Calculated properties

With LDA, we obtain for rhombohedral Zr3O (R32, No. 155) a unit cell volume (hexagonal axes) of 815.5 Å³, a number of formula units Z of 12 and a volume per atom of 16.99 Å³.

With r2SCAN+U, we obtain for monoclinic AlWO4 (C2/m, No. 12) a cell volume V of 237.8 Å³ and a number of atoms in the cell of 24.

With GGA-PBEsol, we obtain for tetragonal TiMoRu3Ir3 (P4mm, No. 99) a cell volume of 112.0 Å³ and a number of formula units Z of 1.

Calculations on tetragonal MgAlSiBAs4 (I-4, No. 82) with r²SCAN yield a volume of the conventional unit cell of 326.7 Å³ and a number of atoms in the cell of 16.

Calculations on trigonal MoWSi2C4 (P3m1, No. 156) with r²SCAN yield a volume of the unit cell of 92.01 Å³ and a number of formula units Z of 1.

Calculations on monoclinic Li4H2B4O9 (C2, No. 5) with r2SCAN+rVV10 yield a unit cell volume (Z = 2) of 271.7 Å³.

With LDA, we obtain for monoclinic MgV2S2O4 (C2/m, No. 12) a volume of the unit cell (Z = 2) of 270.9 Å³ and a volume per atom of 15.05 Å³.

With GGA-PBEsol, we obtain for rhombohedral In4Ga2AlP7 (R3m, No. 160) a cell volume V (hexagonal axes) of 971.0 Å³ and a number of atoms in the cell of 42.

Calculations on Rh3Sn (Fmmm) with r²SCAN yield a unit-cell volume of 241.7 Å³ and a number of formula units Z of 4.

With revPBE, we obtain for TiVSi4 (Amm2) a unit cell volume of 167.4 Å³, a number of formula units Z of 2 and a volume per atom of 13.95 Å³.

With r²SCAN, we obtain for monoclinic CsLa2CuSe6 (C2/m, No. 12) a unit cell volume (Z = 4) of 1218 Å³.

With r2SCAN+U, we obtain for tetragonal Zn3VO5 (I41/a, No. 88) a conventional cell volume of 1632 Å³, a number of atoms in the cell of 144 and a volume per atom of 11.33 Å³.

With GGA-PBE, we obtain for trigonal TaNbN (P3m1, No. 156) a unit-cell volume (Z = 1) of 41.06 Å³ and a volume per atom of 13.69 Å³.

With r²SCAN, we obtain for MnCo3Ga4 (P4/mmm) a cell volume (Z = 1) of 97.52 Å³.

With r²SCAN, we obtain for orthorhombic TiCu4Al (Cmmm, No. 65) a unit-cell volume (12 atoms) of 151.8 Å³.

Calculations on orthorhombic Ni5ZnAl2 (Cmmm, No. 65) with GGA-PBEsol yield a cell volume of 179.5 Å³ and a number of formula units Z of 2.